La2Ni4ZnGa3 (P-4m2); LDA; near-Fermi-level density of states (DOS, window half-width ≈ 0.2 eV): 0.786 states/eV per atom
Ti4PbSiN2 (P2/m); HISS; near-Fermi-level density of states (DOS, window half-width ≈ 0.2 eV): 0.337 states/eV per atom
HfSbTe(100) surface (Immm), film thickness 9.6 Å; r2SCAN+rVV10; near-Fermi-level density of states (DOS, window half-width ≈ 0.2 eV): 0.259 states/eV per atom
V6PdSb (vanadium palladium antimonide) (Pm-3); r2SCAN-L; near-Fermi-level density of states (DOS, window half-width ≈ 0.2 eV): 1.261 states/eV per atom; spin polarisation of the electronic states near the Fermi level: 0.19 %; largest atomic spin magnetic moment: 0.371 Bohr magnetons